DFT (r2SCAN) gives AlFe6V [P4/mmm, no. 123] a main component Vzz of the EFG tensor at V of -0.10 ×10²¹ V/m², an EFG asymmetry parameter η at the V site of 0.00, a V quadrupolar coupling constant CQ (absolute value) of 0.125 MHz, a highest nuclear quadrupole resonance frequency of vanadium of 0.027 MHz and a main component Vzz of the EFG tensor at Al of 0.01 ×10²¹ V/m². DFT (r2SCAN) gives Cu3LaP2 [C2/m, no. 12] a main component Vzz of the EFG tensor at La of 6.08 ×10²¹ V/m², an EFG asymmetry parameter η at the La site of 0.34, a La quadrupolar coupling constant CQ (absolute value) of 30.3 MHz and a highest nuclear quadrupole resonance frequency of lanthanum of 6.42 MHz. DFT (r2SCAN) predicts that Cu2Lu [Imma, no. 74] has a main component Vzz of the EFG tensor at Lu of 1.90 ×10²¹ V/m², an EFG asymmetry parameter η at the Lu site of 0.12, a Lu quadrupolar coupling constant CQ (absolute value) of 161 MHz, a highest nuclear quadrupole resonance frequency of lutetium of 34.4 MHz, a main component Vzz of the EFG tensor at Cu of 3.66 ×10²¹ V/m² and an EFG asymmetry parameter η at the Cu site of 0.31. DFT (r2SCAN) gives RbCaCoH6 [F-43m] a main component Vzz of the EFG tensor at Rb of 0.00 ×10²¹ V/m², a main component Vzz of the EFG tensor at Ca of 0.00 ×10²¹ V/m², a main component Vzz of the EFG tensor at Co of 0.00 ×10²¹ V/m², a main component Vzz of the EFG tensor at H of 0.98 ×10²¹ V/m², an EFG asymmetry parameter η at the H site of 0.02 and a H quadrupolar coupling constant CQ (absolute value) of 0.068 MHz. r2SCAN+rVV10 predicts that Sr3GeS4 [Pmmm, no. 47] has a main component Vzz of the EFG tensor at Ge of 0.98 ×10²¹ V/m², an EFG asymmetry parameter η at the Ge site of 0.33, a Ge quadrupolar coupling constant CQ (absolute value) of 4.66 MHz and a highest nuclear quadrupole resonance frequency of germanium of 0.770 MHz. DFT (r2SCAN) gives Ca2Cu6As5 [I4/mmm] a main component Vzz of the EFG tensor at Ca of -0.03 ×10²¹ V/m². r2SCAN+rVV10 gives YLiFr2Br6 [Fm-3m, no. 225] a main component Vzz of the EFG tensor at Fr of 0.00 ×10²¹ V/m², a main component Vzz of the EFG tensor at Li of 0.00 ×10²¹ V/m², a main component Vzz of the EFG tensor at Y of 0.00 ×10²¹ V/m², a main component Vzz of the EFG tensor at Br of 10.6 ×10²¹ V/m², an EFG asymmetry parameter η at the Br site of 0.00 and a Br quadrupolar coupling constant CQ (absolute value) of 79.2 MHz. DFT (r2SCAN) gives PtPdY3 [P-1, no. 2] a main component Vzz of the EFG tensor at Pd of -5.64 ×10²¹ V/m², an EFG asymmetry parameter η at the Pd site of 0.82, a Pd quadrupolar coupling constant CQ (absolute value) of 90.0 MHz and a highest nuclear quadrupole resonance frequency of palladium of 24.5 MHz. DFT (r2SCAN) predicts that GaPd4Sc2Y [R-3m, no. 166] has a main component Vzz of the EFG tensor at Ga of -2.27 ×10²¹ V/m², an EFG asymmetry parameter η at the Ga site of 0.00, a Ga quadrupolar coupling constant CQ (absolute value) of 9.37 MHz and a highest nuclear quadrupole resonance frequency of gallium of 4.69 MHz. r2SCAN+rVV10 predicts that Cd2RaSb2 [P-3m1, no. 164] has a main component Vzz of the EFG tensor at Ra of -3.53 ×10²¹ V/m², an EFG asymmetry parameter η at the Ra site of 0.00, a main component Vzz of the EFG tensor at Cd of 1.62 ×10²¹ V/m², an EFG asymmetry parameter η at the Cd site of 0.00, a main component Vzz of the EFG tensor at Sb of -5.17 ×10²¹ V/m² and an EFG asymmetry parameter η at the Sb site of 0.00. DFT (r2SCAN) gives monoclinic MoY2O6 a main component Vzz of the EFG tensor at Mo of 8.97 ×10²¹ V/m², an EFG asymmetry parameter η at the Mo site of 0.99, a Mo quadrupolar coupling constant CQ (absolute value) of 4.77 MHz and a highest nuclear quadrupole resonance frequency of molybdenum of 1.26 MHz. DFT (r2SCAN) gives Pd8Ca2As [Amm2, no. 38] a main component Vzz of the EFG tensor at Ca of 1.18 ×10²¹ V/m², an EFG asymmetry parameter η at the Ca site of 0.72, a Ca quadrupolar coupling constant CQ (absolute value) of 1.16 MHz, a highest nuclear quadrupole resonance frequency of calcium of 0.235 MHz, a main component Vzz of the EFG tensor at As of -7.19 ×10²¹ V/m² and an EFG asymmetry parameter η at the As site of 0.66. DFT (r2SCAN) predicts that Pt2Y6Se3S [C2/m, no. 12] has a main component Vzz of the EFG tensor at S of 1.98 ×10²¹ V/m², an EFG asymmetry parameter η at the S site of 0.01, a S quadrupolar coupling constant CQ (absolute value) of 3.32 MHz and a highest nuclear quadrupole resonance frequency of sulfur of 1.66 MHz. DFT (r2SCAN) gives HfPdAu [Cmmm] a main component Vzz of the EFG tensor at Pd of -8.68 ×10²¹ V/m², an EFG asymmetry parameter η at the Pd site of 0.29, a Pd quadrupolar coupling constant CQ (absolute value) of 139 MHz and a highest nuclear quadrupole resonance frequency of palladium of 40.9 MHz. r2SCAN+rVV10 gives HgNaRb2Cl5 [Cmc21, no. 36] a main component Vzz of the EFG tensor at Na of 1.25 ×10²¹ V/m², an EFG asymmetry parameter η at the Na site of 0.83, a Na quadrupolar coupling constant CQ (absolute value) of 3.15 MHz and a highest nuclear quadrupole resonance frequency of sodium of 1.75 MHz. DFT (r2SCAN) gives NbMgSc2 [P4/mmm, no. 123] a main component Vzz of the EFG tensor at Sc of -1.80 ×10²¹ V/m², an EFG asymmetry parameter η at the Sc site of 0.00, a Sc quadrupolar coupling constant CQ (absolute value) of 9.56 MHz, a highest nuclear quadrupole resonance frequency of scandium of 2.05 MHz, a main component Vzz of the EFG tensor at Mg of -1.39 ×10²¹ V/m² and an EFG asymmetry parameter η at the Mg site of 0.00. DFT (r2SCAN) predicts that Sm2GeB2O8 [Pbcn, no. 60] has a main component Vzz of the EFG tensor at Ge of -6.07 ×10²¹ V/m², an EFG asymmetry parameter η at the Ge site of 0.32, a Ge quadrupolar coupling constant CQ (absolute value) of 28.8 MHz, a highest nuclear quadrupole resonance frequency of germanium of 4.75 MHz, a main component Vzz of the EFG tensor at B of -0.61 ×10²¹ V/m² and an EFG asymmetry parameter η at the B site of 0.32. r2SCAN+U+rVV10 predicts that CrIn2Cl4 [I4/mmm, no. 139] has a main component Vzz of the EFG tensor at In of -1.76 ×10²¹ V/m², an EFG asymmetry parameter η at the In site of 0.00, an In quadrupolar coupling constant CQ (absolute value) of 32.8 MHz, a highest nuclear quadrupole resonance frequency of indium of 5.47 MHz, a main component Vzz of the EFG tensor at Cr of 3.78 ×10²¹ V/m² and an EFG asymmetry parameter η at the Cr site of 0.00. r2SCAN+rVV10 predicts that GaPoBr [Pnnm, no. 58] has a main component Vzz of the EFG tensor at Br of 35.0 ×10²¹ V/m², an EFG asymmetry parameter η at the Br site of 0.02, a Br quadrupolar coupling constant CQ (absolute value) of 261 MHz and a highest nuclear quadrupole resonance frequency of bromine of 131 MHz. DFT (r2SCAN) predicts that Ga6Ir4Ba [P-6m2, no. 187] has a main component Vzz of the EFG tensor at Ba of -8.34 ×10²¹ V/m², an EFG asymmetry parameter η at the Ba site of 0.00, a Ba quadrupolar coupling constant CQ (absolute value) of 47.6 MHz and a highest nuclear quadrupole resonance frequency of barium of 23.8 MHz. DFT (r2SCAN) gives AgCu2SiS4 [I-42m] a main component Vzz of the EFG tensor at Si of -0.42 ×10²¹ V/m², an EFG asymmetry parameter η at the Si site of 0.00, a main component Vzz of the EFG tensor at S of 8.54 ×10²¹ V/m², an EFG asymmetry parameter η at the S site of 0.04, a S quadrupolar coupling constant CQ (absolute value) of 14.3 MHz and a highest nuclear quadrupole resonance frequency of sulfur of 7.16 MHz. DFT (r2SCAN) predicts that magnesium metagermanate (MgGeO3) [Pmma, no. 51] has a main component Vzz of the EFG tensor at Mg of 4.69 ×10²¹ V/m², an EFG asymmetry parameter η at the Mg site of 0.13, a Mg quadrupolar coupling constant CQ (absolute value) of 22.6 MHz, a highest nuclear quadrupole resonance frequency of magnesium of 6.75 MHz, a main component Vzz of the EFG tensor at Ge of -7.87 ×10²¹ V/m² and an EFG asymmetry parameter η at the Ge site of 0.70. DFT (r2SCAN) predicts that Sn3RhCa3 [C2/m, no. 12] has a main component Vzz of the EFG tensor at Rh of -4.38 ×10²¹ V/m² and an EFG asymmetry parameter η at the Rh site of 0.95. DFT (r2SCAN) gives M'-type terbium orthotantalate a main component Vzz of the EFG tensor at Ta of -29.7 ×10²¹ V/m², an EFG asymmetry parameter η at the Ta site of 0.23, a Ta quadrupolar coupling constant CQ (absolute value) of 2279 MHz and a highest nuclear quadrupole resonance frequency of tantalum of 486 MHz.